Computed values

Y2IrGa3 (Cm) / r²SCAN, from the Fermi surface / mean plasma energy ħω_p 3.84 eV